Simulation summary

crystal  space group  theory  calculated density [g cm⁻³]  decomposition energy (negative if stable) [meV atom⁻¹]  atomization energy per atom [eV atom⁻¹]
ScPa3N6  R-3  r2SCAN meta-GGA  9.07  61  7.10